Crystal & Symmetry & Theory & Result \\
\hline
SrSnAs & Cmcm, no. 63 & PBEsol & unit-cell volume (12 atoms) 339.1 Å³ \\
Ti$_3$ZnC & Pm$\bar{3}$m, no. 221 & r²SCAN & unit cell volume 71.40 Å³; number of atoms in the cell 5 \\
NbMoN$_2$ & P$\bar{3}$m1, no. 164 & PBEsol & conventional cell volume 40.73 Å³; number of atoms in the cell 4; volume per atom 10.18 Å³ \\
ordered Mg$_{0.5}$Zn$_{0.5}$Se$_{0.5}$Te$_{0.5}$ & R3m, no. 160 & PET-MAD-S 1.6 (machine-learned potential) & volume of the conventional unit cell (hexagonal axes) 333.3 Å³; number of atoms in the cell 12 \\
CoSi$_3$P$_3$ & Cm, no. 8 & r²SCAN & volume of the unit cell (14 atoms) 217.7 Å³; volume per atom 15.55 Å³ \\
W$_2$MoS$_6$ & Cm, no. 8 & PET-OMat-S+D3(BJ) (machine-learned potential) & cell volume V (18 atoms) 316.5 Å³ \\
NaZnHTe & P2$_1$/m, no. 11 & r²SCAN+rVV10 & conventional cell volume 361.6 Å³; number of atoms in the cell 16 \\
Al2AsBi & I-42d & LDA & volume of the conventional unit cell 419.0 Å³; number of atoms in the cell 16; volume per atom 26.19 Å³ \\
AlWN2 & Imm2 & PBE & cell volume (Z = 2) 78.12 Å³ \\
NaFeSnO$_4$ & Pmc2$_1$, no. 26 & PBE+U & unit-cell volume (Z = 4) 327.9 Å³; volume per atom 11.71 Å³ \\
ordered In$_{0.75}$Al$_{0.25}$As$_{0.5}$Sb$_{0.5}$ & P3m1, no. 156 & HSE06 & cell volume 241.6 Å³; number of atoms in the cell 8 \\
BaPt & P6$_3$/mmc, no. 194 & r²SCAN & volume of the unit cell (Z = 2) 122.0 Å³ \\
LuAl3C3 & P63/mmc & r²SCAN & cell volume 169.5 Å³; number of formula units Z 2 \\
GaPO$_4$ & I$\bar{4}$, no. 82 & LDA & unit cell volume (12 atoms) 168.2 Å³; volume per atom 14.02 Å³ \\
Li$_2$NiB$_2$ & P4/mbm, no. 127 & PBEsol & unit-cell volume (Z = 2) 95.20 Å³; volume per atom 9.520 Å³ \\
Fe$_5$Co$_3$ & Im$\bar{3}$m, no. 229 & LDA & cell volume V 169.8 Å³; number of formula units Z 2 \\
Pd5PbP & P4/mmm & r²SCAN & unit-cell volume (Z = 1) 112.8 Å³ \\
LaLuNSeF & C2/m, no. 12 & r²SCAN+SOC & unit cell volume 408.4 Å³; number of atoms in the cell 20 \\
HgMgSe$_2$ & Pmmn, no. 59 & rev-vdW-DF2 & unit cell volume 217.6 Å³; number of formula units Z 2; volume per atom 27.20 Å³ \\
Pb$_4$TiRuO$_8$ & Cmmm, no. 65 & r²SCAN & volume of the unit cell (Z = 2) 397.6 Å³ \\
CoNiAl & P$\bar{3}$m1, no. 164 & r²SCAN & unit cell volume 69.30 Å³; number of formula units Z 2 \\
LaSnTe$_3$ & P4/nmm, no. 129 & r²SCAN+rVV10 & unit cell volume (10 atoms) 319.8 Å³; volume per atom 31.98 Å³ \\
Cu & Fm$\bar{3}$m, no. 225 & vdW-DF-cx & volume of the conventional unit cell 45.88 Å³; number of atoms in the cell 4; volume per atom 11.47 Å³ \\
Sr$_2$Y$_4$Cu$_2$Fe$_2$O$_{13}$ & C2/c, no. 15 & r²SCAN+U & volume of the conventional unit cell (92 atoms) 1176 Å³ \\